Calculated properties

1. LiSr2SbTe [P63/mmc], (10-11) surface: r2SCAN+rVV10 (remark: may be polar) surface formation energy 0.80 J m-2
2. NaPb<sub>2</sub>LaSnSe<sub>5</sub> [P1, No. 1], (1-10) surface: r²SCAN surface formation energy 0.31 J m-2
3. V<sub>4</sub>Rh [C2/m, No. 12], (110) surface: r²SCAN surface formation energy 2.93 J m-2
4. CsZnAs [P-6m2, No. 187], (11-20) surface, 4.2 Å thick: PBEsol surface formation energy 0.33 J m-2